DFT results

Within r²SCAN+rVV10, orthorhombic metatitanic acid (Ima2, no. 46) is found to have a net magnetic moment of 0.0 μB/atom.
Within LDA, antiperovskite potassium auride oxide is found to have a mean electron effective mass of 0.31 m_e.
Within r2SCAN, rhombohedral ordered Ga$_{0.8}$Al$_{0.2}$As(11-20) (R3m, no. 160) (8.1-Å-thick slab) is found to have a surface ionization energy of 5.3 eV.
Within LDA (VWN), B11 ZrAg (P4/nmm, no. 129) (+2.4% [110] uniaxial strain) is found to have a density of states within about 0.2 eV of the Fermi level of 0.574 states/eV per atom and a mean Fermi velocity of 4.651 10⁵ m/s.
Within GFN1-xTB (tight binding), SnSi3 (Fmm2) is found to have a volume of 25 Å³/atom.
monoclinic Na$_5$NbO$_5$ (C2/c, no. 15) was studied in r2SCAN, where its hole mass in the heaviest direction equals 40.12 mₑ, its holes' distance to the next band at their edge equals 0.12 eV, its electrons' least distance to the next band, among the states near their edge equals 0.75 eV, its holes' least distance to the next band, among the states near their edge equals 0.00 eV, its distance from the electrons' edge to the other spin's equals 0.00 eV and its distance from the holes' edge to the other spin's equals 0.00 eV.
tetragonal Tl$_3$Fe$_4$F$_{13}$ (I4/mmm, no. 139) was studied in r2SCAN (remark: the magnetic order is undecided), where its largest atomic moment equals 3.68 μB, its magnetisation equals 0.00 T and its size of the spin polarisation at Fermi level equals 1 %.
Within r2SCAN, tetragonal Li$_2$Au$_2$In (P4$_1$2$_1$2, no. 92) is found to have a density of 10.55 g/cm³, a cohesive energy of 2.92 eV/atom and a states at Fermi level of 0.30 per eV per atom.
Within r²SCAN+D4, trigonal CdZrN$_2$ (P3m1, no. 156) is found to have a calculated Kane energy of the transition across the least direct gap of 2.53 eV and a calculated height of the onset of absorption above the band gap of 0.14 eV.
monoclinic CaCrO$_2$ (P2/c, no. 13) was studied in PBE, where its largest atomic moment equals 2.81 μB, its magnetisation equals 0.00 T and its lead of parallel spins over the best other order equals -167.8 meV per magnetic atom.
Within r2SCAN, HfPdGe (P-62m) is found to have a density of 11.75 g/cm³, an energy above competing phases of 37 meV/atom, a cohesive energy of 5.60 eV/atom and a states at Fermi level of 0.25 per eV per atom.
Within r²SCAN, from the Fermi surface, monoclinic CsP$_2$ (P2$_1$/m, no. 11) is found to have a mean plasma frequency of 1.84 eV.
tetragonal RbCl$_3$ (I4/mcm, no. 140) was studied in r²SCAN+rVV10, where its volume equals 30 Å³/atom.
Within PBE, tetragonal YRu$_2$P$_2$ (I4/mmm, no. 139) is found to have a net magnetic moment of 0.0 μB/atom.
Within DD-r²SCANH with spin-orbit coupling, CsNaAs2O6 (C2) is found to have an excess of the least direct gap over the band gap by DD-r2SCANH of 0.00 eV.
monoclinic MnOsO$_4$ (P2$_1$/c, no. 14) was studied in r²SCAN+U, where its largest atomic moment equals 3.66 μB, its magnetisation equals 0.56 T, its size of the spin polarisation at Fermi level equals 38 % and its lead of parallel spins over the best other order equals 30.5 meV per magnetic atom.